Calculated properties

With r2SCAN, we obtain for the Ti-V-Zn compound Ti₃VZn₄ (Pmmm, No. 47) a net moment per formula unit of 0.00 μB.
With rev-vdW-DF2, we obtain for BiTeI (P3m1) a net moment per formula unit of 0.00 μB.
Calculations on Ti₆VC (titanium vanadium carbide) (R3m, No. 160) with r2SCAN yield a net moment per formula unit of 0.00 μB.
With r2SCANh, we obtain for As26 Ga26 Sb1 Tl1 (F4̄3m, No. 216) a net moment per formula unit of 0.00 μB.